Simulation summary

Compound & Symmetry & System & Method & Surface energy [J/m²] \\
\hline
(1 1 0) Li$_8$Au surface & I4/mmm & - & r²SCAN & 0.46 \\
silver tin diselenide (AgSnSe$_2$) & R$\bar{3}$m & (11$\bar{2}$0) facet & RPBE & 0.16 \\
(1 0 3) Ni$_3$Pd$_4$ surface & I4/mmm & - & r²SCAN & 1.73 \\
(1 0 0) Ta$_3$NbV surface & C2/m & film thickness 6.6 Å & PET-OMat-S (machine-learned potential) & 2.34 \\
(2 0 1) Li$_2$BeI$_4$ surface & Pnma & - & r2SCAN+rVV10 & 0.22 \\
(1 1 0) YSc$_2$Ni$_3$ surface & P4/mmm & film thickness 9.0 Å & PET-OMat-S (machine-learned potential) & 1.04 \\
(1 0 0) Pd$_5$Au$_2$Sb surface & I4/mmm & film thickness 8.2 Å & PET-OMat-S (machine-learned potential) & 1.14 \\
BaMn2Bi2 & P-3m1 & (20-21) surface & r²SCAN & 0.46 \\